First-principles data

When MnGe(BO3)2 (R-3) (temperature: 300) is calculated with r2SCAN+U, the four-phonon contribution to the total scattering rate of heat-carrying phonons at room temperature (BTE, r2SCAN+U) is 4.6 % and the MFP above which phonons contribute half of κ_L at room temperature from the Boltzmann transport equation with r²SCAN+U is 44.5 nm.